Crystal	Space group	Functional	Result
P-AuBr	-	r2SCAN+D3(BJ)	cell volume V (8 atoms) 219.8 Å³
NaIH6	R-3m	DFT (r2SCAN)	volume of the unit cell (hexagonal axes, 24 atoms) 450.5 Å³